DFT results

Crystal	Space group	Theory	Result
CrNaF4	P-421m, #113	r²SCAN	volume of the conventional unit cell (12 atoms) 147.6 Å³
HfZrCGe	P-6m2	HSE12s	volume of the conventional unit cell (8 atoms) 128.9 Å³
BaZnCuSi	R3m	GGA-PBEsol	volume of the conventional unit cell (hexagonal axes, Z = 3) 258.4 Å³; volume per atom 21.54 Å³
LiTaO2	P63/mmc	r²SCAN+D4	volume of the conventional unit cell 75.28 Å³; number of formula units Z 2
C13H15NOS2	P21	r²SCAN+rVV10	volume of the conventional unit cell (Z = 2) 613.1 Å³; volume per atom 9.580 Å³
Rb2GeS3	C2/m	r²SCAN+rVV10	volume of the conventional unit cell (Z = 4) 719.0 Å³
TlRb4Br5	I4, #79	r²SCAN	volume of the conventional unit cell 811.6 Å³; number of formula units Z 2
NaMg2GaTe4	I-42m	r²SCAN+rVV10	volume of the conventional unit cell (16 atoms) 535.0 Å³